formula, symmetry, method, result
Sr₆ZnNb₂O₁₂, "C2/m, No. 12", r2SCAN, cell volume V (Z = 2) 605.2 Å³
GaBP₂, "P4̄m2, No. 115", r2SCAN, cell volume 62.58 Å³; number of atoms in the cell 4